Calculations on tetragonal ordered NiAl0.5Ga0.5 [P4/mmm] with DFT-HSE06 yield a unit-cell volume (4 atoms) of 47.50 Å³.
Calculations on orthorhombic Cs3ZnGaO4 (cesium zinc gallium oxide) [P212121] with DFT-r2SCAN yield a unit-cell volume (Z = 4) of 761.8 Å³.